Computed values

| compound | space group | method | result |
|---|---|---|---|
| Ta5TiC6 | C2/m | DFT (r2SCAN) | electronic density of states N(E_F) with SO coupling 0.31 per eV per atom; E_coh with spin-orbit coupling 8.09 eV per atom |
| Sr7Sb3O2 | I4/mmm | r²SCAN+rVV10 | electronic density of states N(E_F) with SO coupling 0.29 per eV per atom |
| CuPt3Fe | C2/c | DFT (r2SCAN) | electronic density of states N(E_F) with SO coupling 0.63 per eV per atom; E_coh with spin-orbit coupling 5.01 eV per atom |
| AgAc2O4 | I4/mmm | DFT (r2SCAN) | electronic density of states N(E_F) with SO coupling 0.08 per eV per atom |
| Zn12Au7Ca2 | P-3 | DFT (r2SCAN) | electronic density of states N(E_F) with SO coupling 0.32 per eV per atom |
| NiLa2Te | R-3m | r²SCAN+rVV10 | electronic density of states N(E_F) with SO coupling 0.37 per eV per atom |
| IrBa2Ge2 | C2/m | DFT (r2SCAN) | electronic density of states N(E_F) with SO coupling 0.41 per eV per atom |
| In2Cu2PtIrTi2 | P-4m2 | DFT (r2SCAN) | electronic density of states N(E_F) with SO coupling 0.63 per eV per atom |
| InAu3Ag4 | C2/m | DFT (r2SCAN) | electronic density of states N(E_F) with SO coupling 0.27 per eV per atom |
| cubic GeTe | Fm-3m | r²SCAN+rVV10 | electronic density of states N(E_F) with SO coupling 0.002 per eV per atom |
| CoSc6Te2 | P-62m | DFT (r2SCAN) | electronic density of states N(E_F) with SO coupling 0.69 per eV per atom |
| WVTa3 | C2/m | DFT (r2SCAN) | electronic density of states N(E_F) with SO coupling 0.82 per eV per atom; E_coh with spin-orbit coupling 7.00 eV per atom |
| Ta4MoS8 | P-3m1 | r²SCAN+rVV10 | electronic density of states N(E_F) with SO coupling 0.44 per eV per atom |
| ZnAu4Ag | C2/m | DFT (r2SCAN) | electronic density of states N(E_F) with SO coupling 0.27 per eV per atom |
| CePt4Ge12 | Im-3 | DFT (r2SCAN) | electronic density of states N(E_F) with SO coupling 0.68 per eV per atom |
| ScTe2 | Immm | r²SCAN+rVV10 | electronic density of states N(E_F) with SO coupling 0.29 per eV per atom |
| Ba2Mg3AgSn4 | P-4m2 | DFT (r2SCAN) | electronic density of states N(E_F) with SO coupling 0.33 per eV per atom |
| OsCeGe3 | I4mm | DFT (r2SCAN) | electronic density of states N(E_F) with SO coupling 0.58 per eV per atom |
| RhBaSb2 | Cmcm | r²SCAN+rVV10 | electronic density of states N(E_F) with SO coupling 0.44 per eV per atom |
| Nb5Mo4Pt | P4/mmm | DFT (r2SCAN) | electronic density of states N(E_F) with SO coupling 0.72 per eV per atom |
| Y3RhIr2InSn2 | Amm2 | DFT (r2SCAN) | electronic density of states N(E_F) with SO coupling 0.76 per eV per atom |
| PdAgTe4 | P2/m | r²SCAN+rVV10 | electronic density of states N(E_F) with SO coupling 0.48 per eV per atom |
| Sn3Ni2Sc | I4/mmm | DFT (r2SCAN) | electronic density of states N(E_F) with SO coupling 0.49 per eV per atom |
| Sn4PtIr3Ba2 | P-4m2 | DFT (r2SCAN) | electronic density of states N(E_F) with SO coupling 0.72 per eV per atom |